GFN1-xTB (tight binding) predicts that SiGe$_{2}$ [P$\bar{3}$m1, trigonal] has a cell volume (6 atoms) of 141.2 Å³.
r²SCAN gives ZnInGaSnN$_{4}$ [I$\bar{4}$, tetragonal] a volume of the conventional unit cell of 214.6 Å³ and a number of formula units Z of 2.
SevenNet-0 (machine-learned potential) gives BaSrV$_{4}$Mo$_{2}$O$_{16}$ [C2/m, monoclinic] a unit cell volume of 793.3 Å³ and a number of atoms in the cell of 48.
r²SCAN gives NaFeO$_{6}$I [P312, trigonal] a unit-cell volume of 111.0 Å³ and a number of atoms in the cell of 9.
PET-OMat-S (machine-learned potential) gives PbMn2F6 [P-31m] a unit cell volume (9 atoms) of 145.8 Å³.
r²SCAN+D3 predicts that ordered Gd2Te0.5Se0.5S2 [#10] has a cell volume of 258.2 Å³ and a number of atoms in the cell of 10.
r²SCAN gives SrRh$_{2}$Sn$_{2}$ [I4/mmm, tetragonal] a volume of the conventional unit cell of 226.9 Å³, a number of atoms in the cell of 10 and a volume per atom of 22.69 Å³.
WC gives Ba2ZrTiO6 [P4/mmm] a unit cell volume (10 atoms) of 137.0 Å³ and a volume per atom of 13.70 Å³.
HSE gives Au2InSn3 [P-4m2] a cell volume V (6 atoms) of 149.2 Å³.
GGA-PBEsol gives NaSr2SiCl [P4mm] a volume of the unit cell (5 atoms) of 209.8 Å³.
r²SCAN gives VFeRuGe [F$\bar{4}$3m, cubic] a unit-cell volume of 205.8 Å³ and a number of formula units Z of 4.
LDA predicts that Au [Fm-3m] has a volume of the unit cell (4 atoms) of 66.62 Å³ and a volume per atom of 16.66 Å³.
r²SCAN gives ZnPtF6 [P-31c] a cell volume V of 194.0 Å³ and a number of formula units Z of 2.
r²SCAN predicts that TlGa9(OH)10F20 [P-1] has a unit-cell volume (50 atoms) of 471.5 Å³ and a volume per atom of 9.430 Å³.
HSE predicts that Be$_{2}$Si$_{2}$As$_{3}$P [C2, monoclinic] has a volume of the conventional unit cell (16 atoms) of 292.0 Å³ and a volume per atom of 18.25 Å³.
GGA-PBEsol gives Ti2PbN [No. 166] a volume of the unit cell (hexagonal axes, 12 atoms) of 179.6 Å³.
SevenNet-0 (machine-learned potential) predicts that Li$_{2}$ThBi$_{2}$ [P$\bar{3}$m1, trigonal] has a volume of the unit cell of 144.5 Å³ and a number of atoms in the cell of 5.
HSE predicts that InAl4N2Sb3 [R3m] has a volume of the conventional unit cell (hexagonal axes) of 657.8 Å³, a number of atoms in the cell of 30 and a volume per atom of 21.93 Å³.
GGA-PBE predicts that Li2NdIn [No. 225] (remark: not the ground state) has a volume of the unit cell of 354.6 Å³, a number of atoms in the cell of 16 and a volume per atom of 22.16 Å³.
r²SCAN gives SrAg$_{2}$IrF$_{8}$ [P2/m, monoclinic] a unit cell volume (12 atoms) of 173.7 Å³.
r²SCAN predicts that Cs2BaCd2S4 [C2/m] has a unit cell volume of 585.6 Å³ and a number of formula units Z of 2.
PET-OMAD-S (machine-learned potential) predicts that Hg3Zn5S6Te2 [P3m1] has a unit cell volume of 376.8 Å³ and a number of atoms in the cell of 16.
GGA-PBEsol gives Pt$_{2}$Cd$_{3}$ [P$\bar{3}$m1, trigonal] a cell volume V (5 atoms) of 96.79 Å³ and a volume per atom of 19.36 Å³.
HSE gives Sc$_{2}$HfAg [P4/mmm, tetragonal] a cell volume V (4 atoms) of 87.77 Å³.